At the r2SCAN+rVV10 level, Ag1 Se3 Te2 (I4/mmm) shows an energy above hull of 44 meV/atom, a cohesive energy of 2.72 eV/atom, a states at Fermi level of 0.45 per eV per atom, an unenhanced Sommerfeld coefficient of 6.42 mJ/(mol K²), a density of 6.53 g/cm³ and a formation energy with spin-orbit coupling of -0.009 eV/atom.
At the r2SCAN level, YAu2ZnGa2 (P-3m1) shows an energy above hull of 56 meV/atom, a cohesive energy of 3.55 eV/atom, a states at Fermi level of 0.43 per eV per atom, an unenhanced Sommerfeld coefficient of 6.06 mJ/(mol K²), a density of 10.21 g/cm³ and a formation energy with spin-orbit coupling of -0.550 eV/atom.
At the r2SCAN level, Ba2 O6 Ta1 Zr1 (Fm-3m) shows an energy above hull of 15 meV/atom, a cohesive energy of 6.85 eV/atom, a states at Fermi level of 0.20 per eV per atom, an unenhanced Sommerfeld coefficient of 4.8 mJ/(mol K²), a density of 7.47 g/cm³ and a formation energy with spin-orbit coupling of -3.373 eV/atom.
According to r2SCAN, Ba1 Ca10 Sr2 (Fmmm) has an energy above hull of 90 meV/atom, a cohesive energy of 1.95 eV/atom, a states at Fermi level of 0.95 per eV per atom, an unenhanced Sommerfeld coefficient of 29.2 mJ/(mol K²) and a density of 1.84 g/cm³.
At the r2SCAN level, Li3 Sn2 (P2_1/m) shows an energy above hull of 10 meV/atom, a cohesive energy of 2.62 eV/atom, a states at Fermi level of 0.17 per eV per atom, an unenhanced Sommerfeld coefficient of 2.05 mJ/(mol K²), a density of 4.32 g/cm³ and a formation energy with spin-orbit coupling of -0.371 eV/atom.
According to r2SCAN, Ag1 Mg2 Zn1 (P4/mmm) has an energy above hull of 32 meV/atom, a cohesive energy of 2.08 eV/atom, a states at Fermi level of 0.26 per eV per atom, an unenhanced Sommerfeld coefficient of 2.48 mJ/(mol K²) and a density of 5.21 g/cm³.
At the r2SCAN+rVV10 level, Bi2 Sn3 Te6 (R3m) shows an energy above hull of 30 meV/atom, a cohesive energy of 3.02 eV/atom, a states at Fermi level of 0.10 per eV per atom, an unenhanced Sommerfeld coefficient of 2.6 mJ/(mol K²), a density of 6.92 g/cm³ and a formation energy with spin-orbit coupling of -0.228 eV/atom.
At the r2SCAN level, Ba8 Ga1 Sr2 (C2/m) shows an energy above hull of 55 meV/atom, a cohesive energy of 2.12 eV/atom, a states at Fermi level of 0.85 per eV per atom, an unenhanced Sommerfeld coefficient of 22.0 mJ/(mol K²) and a density of 3.50 g/cm³.
According to r2SCAN, Cu4 Ge4 La1 Y2 (Immm) has an energy above hull of 26 meV/atom, a cohesive energy of 4.60 eV/atom, a states at Fermi level of 0.21 per eV per atom, an unenhanced Sommerfeld coefficient of 5.6 mJ/(mol K²) and a density of 7.12 g/cm³.
According to r2SCAN+rVV10, BaSnSe2F (P4/nmm) has an energy above hull of 106 meV/atom, a cohesive energy of 4.33 eV/atom, a states at Fermi level of 0.31 per eV per atom, an unenhanced Sommerfeld coefficient of 3.65 mJ/(mol K²), a density of 5.72 g/cm³ and a formation energy with spin-orbit coupling of -1.932 eV/atom.
According to r2SCAN+rVV10, Pd3In2Bi2 (R-3m) has an energy above hull of 54 meV/atom, a cohesive energy of 3.76 eV/atom, a states at Fermi level of 0.39 per eV per atom, an unenhanced Sommerfeld coefficient of 6.44 mJ/(mol K²), a density of 10.63 g/cm³ and a formation energy with spin-orbit coupling of -0.357 eV/atom.
According to r2SCAN, Cr2NiIr9 (P4/mmm) has an energy above hull of 28 meV/atom, a cohesive energy of 6.46 eV/atom, a states at Fermi level of 0.82 per eV per atom, an unenhanced Sommerfeld coefficient of 23.2 mJ/(mol K²), a density of 19.15 g/cm³ and a formation energy with spin-orbit coupling of -0.153 eV/atom.
At the r2SCAN level, NiCu5Al2 (P4/mmm) shows an energy above hull of 41 meV/atom, a cohesive energy of 4.14 eV/atom, a states at Fermi level of 0.37 per eV per atom, an unenhanced Sommerfeld coefficient of 7.04 mJ/(mol K²) and a density of 7.54 g/cm³.
According to r2SCAN, In4 La1 Pd2 (Pnma) has an energy above hull of 0.0 meV/atom, a cohesive energy of 3.79 eV/atom, a states at Fermi level of 0.37 per eV per atom, an unenhanced Sommerfeld coefficient of 6.09 mJ/(mol K²) and a density of 8.66 g/cm³.
At the r2SCAN level, Ni1 Rh6 V5 (Immm) shows an energy above hull of 30 meV/atom, a cohesive energy of 5.44 eV/atom, a states at Fermi level of 0.70 per eV per atom, an unenhanced Sommerfeld coefficient of 19.8 mJ/(mol K²) and a density of 9.75 g/cm³.
At the r2SCAN level, As1 Bi2 Pt6 (C2/m) shows an energy above hull of 121 meV/atom, a cohesive energy of 4.72 eV/atom, a states at Fermi level of 0.66 per eV per atom, an unenhanced Sommerfeld coefficient of 14.04 mJ/(mol K²), a density of 16.56 g/cm³ and a formation energy with spin-orbit coupling of -0.014 eV/atom.
According to r2SCAN, Zr2Ti5NbCo2 (P4/mbm) has an energy above hull of 72 meV/atom, a cohesive energy of 5.16 eV/atom, a states at Fermi level of 1.11 per eV per atom, an unenhanced Sommerfeld coefficient of 26.3 mJ/(mol K²) and a density of 6.17 g/cm³.
According to r2SCAN, Mg3 Rh5 (Cmmm) has an energy above hull of 75 meV/atom, a cohesive energy of 4.33 eV/atom, a states at Fermi level of 0.97 per eV per atom, an unenhanced Sommerfeld coefficient of 18.24 mJ/(mol K²) and a density of 8.41 g/cm³.
According to r2SCAN, Ag5 Pd7 (Pmm2) has an energy above hull of 10 meV/atom, a cohesive energy of 3.64 eV/atom, a states at Fermi level of 0.70 per eV per atom, an unenhanced Sommerfeld coefficient of 19.8 mJ/(mol K²) and a density of 11.25 g/cm³.
According to r2SCAN, VCu2Au3 (P4/mmm) has an energy above hull of 22 meV/atom, a cohesive energy of 3.87 eV/atom, a states at Fermi level of 0.36 per eV per atom, an unenhanced Sommerfeld coefficient of 5.16 mJ/(mol K²), a density of 14.13 g/cm³ and a formation energy with spin-orbit coupling of -0.102 eV/atom.
According to r2SCAN, Heusler Rh2MnSn (Fm-3m) has an energy above hull of 0.0 meV/atom, a cohesive energy of 4.94 eV/atom, a states at Fermi level of 0.29 per eV per atom, an unenhanced Sommerfeld coefficient of 2.72 mJ/(mol K²), a density of 10.31 g/cm³ and a formation energy with spin-orbit coupling of -0.592 eV/atom.
According to r2SCAN, Cd2 Ir1 Na3 O6 (C2/m) has an energy above hull of 17 meV/atom, a cohesive energy of 3.84 eV/atom, a states at Fermi level of 0.08 per eV per atom, an unenhanced Sommerfeld coefficient of 2.2 mJ/(mol K²), a density of 6.53 g/cm³ and a formation energy with spin-orbit coupling of -1.388 eV/atom.
According to r2SCAN, Rh6 Ti1 Zn5 (Cmmm) has an energy above hull of 0.0 meV/atom, a cohesive energy of 4.33 eV/atom, a states at Fermi level of 0.35 per eV per atom, an unenhanced Sommerfeld coefficient of 10.0 mJ/(mol K²) and a density of 10.21 g/cm³.
At the r2SCAN level, Cu2 In1 Sr5 (I4/mcm) shows an energy above hull of 34 meV/atom, a cohesive energy of 2.57 eV/atom, a states at Fermi level of 0.61 per eV per atom, an unenhanced Sommerfeld coefficient of 11.52 mJ/(mol K²) and a density of 4.04 g/cm³.